Computed values

When ScAg3As2O8 [C2/m] ([010] axis strained uniaxially by +2%) is calculated with GGA-PBEsol (remark: doubtful), the mean electronic dielectric constant ε_∞ is 4.773 and the static refractive index n(0) averaged over directions is 2.185.
We ran r²SCAN on lithium tetraborate (Li2B4O7) [I41cd] and found that its C33 is 44.2 GPa, its C44 is 57.2 GPa and its C66 is 57.8 GPa. In the lab, it shows a C33 of 54.2 GPa (single crystal, 298 K), a C44 of 57.5 GPa (single crystal, 298 K, plate resonance) and a C66 of 46.4 GPa (tetragonal).
When Ca3TeO6 [P21/c] is calculated with Meep, on r2SCAN+rVV10 with the gap of HSE06, the efficiency of one zone of a flat lens at a wavelength of 532 nm is 18.3 %.
We ran HSE06 + spin-orbit coupling on electron transport in tin thiohypodiphosphate (Sn2P2S6) [Pc] and found that its Seebeck coefficient at 300 K and a carrier concentration of 1e+18 cm⁻³ is -535 μV/K, its Seebeck coefficient at 300 K and a carrier concentration of 1e+19 cm⁻³ is -338 μV/K, its Seebeck coefficient at 300 K and a carrier concentration of 1e+20 cm⁻³ is -148 μV/K and its Seebeck coefficient at 300 K and a carrier concentration of 1e+21 cm⁻³ is -30 μV/K.
We ran r²SCAN on DyCoC2 [Amm2] and found that its phonon cutoff energy is 160 meV.
When AgCuF6 [R-3] is calculated with r²SCAN, the a-axis length is 5.249 angstrom, the theoretical density is 4.390 g/cc and the mean distance to the closest neighbouring atom is 1.896 angstrom.
When La6Pt13Al4 [Im-3m] is calculated with r²SCAN, the La 5d contribution to N(E_F) in states per eV per La atom is 0.62, the La 4f contribution to N(E_F) in states per eV per La atom is 0.056, the Pt 5d contribution to N(E_F) in states per eV per Pt atom is 0.13 and the Al 3p contribution to N(E_F) in states per eV per Al atom is 0.27.
We ran r2SCAN + spin-orbit coupling on CaSb2Te4 [R-3m] (remark: The undoped crystal's own electrons and holes change the coefficient by 10 μV/K or more up to 10¹⁸ per cm³ at 600 K and up to 10¹⁹ at 900 K, and the second set's often at heavier doping and lower temperature too. Those values, of which some even have their sign reversed, hang on the gap, and on giving electrons and holes the same relaxation time. r2SCAN usually makes a gap too narrow. HSE06 gives these bands a gap of 0.53 eV) and found that its thermopower S (undoped, T = 300 K) is -174 μV/K, its thermopower S (undoped, T = 600 K) is -98 μV/K and its thermopower S (undoped, T = 900 K) is -71 μV/K.
We ran r²SCAN on CaPd4ZnSn2 [R-3m] and found that its Ca 3d contribution to N(E_F) in states per eV per Ca atom is 0.30, its Pd 4d contribution to N(E_F) in states per eV per Pd atom is 0.24, its Zn 3d contribution to N(E_F) in states per eV per Zn atom is 0.008, its Sn 5s contribution to N(E_F) in states per eV per Sn atom is 0.071 and its Sn 5p contribution to N(E_F) in states per eV per Sn atom is 0.53.
When Te in place of Si at the interface of PtSi(110) on Si(111) (1.3×10¹⁴ per cm²) is calculated with HSE (remark: an idealized interface; the same calculation in r2SCAN failed its lab check), the electron Schottky barrier height is 0.50 eV and the Φ_Bp is 0.65 eV.
When CdAl4As4S [R3m] is calculated with PET-OMat-S (machine-learned potential), the C44 is 29.99 GPa, the isotropic Poisson ratio (VRH) is 0.270, the polycrystalline P-wave velocity is 5.351 km/s, the speed of sound (shear waves, polycrystal) is 3.005 km/s and the Debye temperature derived from elastic moduli is 345.3 K.
When Li2CaMg10 [Fmmm] is calculated with r²SCAN, the Ca 3d contribution to N(E_F) in states per eV per Ca atom is 1.34.
We ran r²SCAN on ordered Sr0.5Ca0.5FeAsF [P4mm] (600 K) and found that its frequency at which the normalised accumulated lattice thermal conductivity reaches 50% is 62 cm^-1 and its frequency at which the normalised accumulated lattice thermal conductivity reaches 90% is 199 cm^-1.
We ran r²SCAN on Y2BiIrO8 [Cmmm] (300 K) and found that its κ_ph is 14 W/m·K, its lattice contribution to thermal conductivity in the isotopically pure limit is 14 W/m·K, its lattice thermal conductivity at a grain size of 100 nm is 8.3 W/m·K, its phonon thermal diffusivity D_ph is 5.8 mm²/s, its isochoric heat capacity Cv is 2.39 MJ/(m³ K) and its anharmonic phonon line width in % of frequency (heat-capacity-weighted average) is 1.4.
We ran r²SCAN on LiGaS2 [Pna21] and found that its largest longitudinal piezoelectric stress constant is 0.24 C/m2, its largest longitudinal piezoelectric modulus d is 3.9 pC/N, its highest piezoelectric d constant for shear deformation is 7.3 pC/N, its magnitude of d_h is 0.6 pC/N, its longitudinal piezoelectric g constant maximised over direction is 57.0 mV m/N and its max. coupling kt² is 0.9 %.
We ran r²SCAN on ordered Hf0.5Zr0.5Ru [Fm-3m] and found that its net spin moment is 0.00 μ_B/atom.